According to r²SCAN+rVV10, YbRbFr2Cl6 (Fm-3m) has an E above hull of 17 meV per atom, a crystallographic density Dx of 4.27 g/cm^3 and a ΔEf with SOC of -2.404 eV atom⁻¹.

At the r²SCAN + spin-orbit coupling level, hole carriers in CuNaTe (P4/nmm) shows a maximum S²σ/τ at 300 K of 7.6 ×10¹⁰ W/(m K² s), a maximum S²σ/τ at 600 K of 24 ×10¹⁰ W/(m K² s) and a maximum S²σ/τ at 900 K of 43 ×10¹⁰ W/(m K² s).

At the r²SCAN level, CeNF (P4/nmm) shows a zz component of the F electric-field-gradient tensor in its principal axis system of 0.77 ×10²¹ V/m² and a ηQ(F) of 0.00.

According to MS-B86bl, the (110) facet of SnTa8 (I4/mmm) (20.8-Å-thick slab) (remark: doubtful: it includes the strain energy of another functional's geometry) has a surface energy of 2.93 J m⁻².